Computed values

Calculations on tetragonal Sc3Al4Se [No. 123] with r²SCAN yield a cell volume of 154.3 Å³ and a number of atoms in the cell of 8.